Calculations on orthorhombic Nb₅Ru₆Ge [Immm, #71] with r2SCAN yield a resistivity times mean free path along worst axis of 22.1 ×10⁻¹⁶ Ω m².

With r2SCAN+rVV10, we obtain for vulcanite CuTe [Pmmn, #59] a resistivity times mean free path along worst axis of 170 ×10⁻¹⁶ Ω m².

With r2SCAN, we obtain for tetragonal FeIr [I4₁/amd, #141] a resistivity times mean free path along worst axis of 12.5 ×10⁻¹⁶ Ω m².

With r2SCAN, we obtain for monoclinic Mn₃As₂ [C2/m, #12] a resistivity times mean free path along worst axis of 106 ×10⁻¹⁶ Ω m².

Calculations on trigonal CeMg₂Rh₃ [P-3m1, #164] with r2SCAN yield a resistivity times mean free path along worst axis of 19.0 ×10⁻¹⁶ Ω m².

With r2SCAN, we obtain for monoclinic AgP₂ [C2/m, #12] a resistivity times mean free path along worst axis of 228 ×10⁻¹⁶ Ω m².

Calculations on tetragonal Hf₂NbTe [P4/mmm, #123] with r2SCAN yield a resistivity times mean free path along worst axis of 20.4 ×10⁻¹⁶ Ω m².

With r2SCAN, we obtain for U2Pt2In [P4/mbm] a resistivity times mean free path along worst axis of 27.7 ×10⁻¹⁶ Ω m².

Calculations on Sr2Ca3Mg [Cmmm] with r2SCAN yield a resistivity times mean free path along worst axis of 27.0 ×10⁻¹⁶ Ω m².

With r2SCAN, we obtain for orthorhombic TiVB [Cmcm, #63] a resistivity times mean free path along worst axis of 18.5 ×10⁻¹⁶ Ω m².

With r2SCAN, we obtain for orthorhombic Y₂Si [Cmcm, #63] a resistivity times mean free path along worst axis of 80.5 ×10⁻¹⁶ Ω m².

With r2SCAN, we obtain for tetragonal Mg₆RhAg [I4/mmm, #139] a resistivity times mean free path along worst axis of 24.2 ×10⁻¹⁶ Ω m².